Computed values

[DFT (r2SCAN)] BaSrCu2Se2F2 in P4mm: electron Frohlich coupling = 1.35, electron polaron binding = 39 meV, electron polaron mass = 0.39 m_e, hole Frohlich coupling = 3.14, hole polaron binding = 97 meV